Calculated properties

| Compound | Space group | Theory | Formation energy from the elements [eV/atom] |
|---|---|---|---|
| orthorhombic Ru2C | No. 58 | DFT-r2SCAN | 0.29 |
| monoclinic Lu3SbO3 | No. 12 | SevenNet-l3i5 (machine-learned potential) | -2.88 |